Simulation summary

PBEsol gives Au2InBi2 [P63/mmc] a unit-cell volume of 256.3 Å³ and a number of formula units Z of 2.

PBE+U predicts that Cs2Mn3HfF12 [R-3m] has a conventional cell volume (hexagonal axes) of 1038 Å³, a number of atoms in the cell of 54 and a volume per atom of 19.22 Å³.

optPBE-vdW predicts that Ti3Rh [Cmcm] has a conventional cell volume (Z = 4) of 252.9 Å³.

vdW-DF-cx predicts that Hg2TaS2 [R-3m] has a unit cell volume (hexagonal axes) of 641.1 Å³ and a number of atoms in the cell of 30.